Computed values

crystal; space group; method; energy above the ground-state hull [meV per atom]; energy of cohesion [eV per atom]; density of states at the Fermi level [per eV per atom]; unrenormalized Sommerfeld coefficient γ_0 [mJ/(mol K²)]; density [g cm⁻³]
Ca3LaAl8; P3m1; r²SCAN; 20; 3.63; 0.48; 13.7; 3.05